Calculations on Al2Zn3Mg2 (C2/m, #12) with r2SCAN yield an interband ε2 at 0.5 eV of 146, an interband ε2 at 0.75 eV of 94, an interband ε2 at 1 eV of 58, an interband ε2 at 1.25 eV of 37, an interband ε2 at 1.5 eV of 27 and an interband ε2 at 2 eV of 32.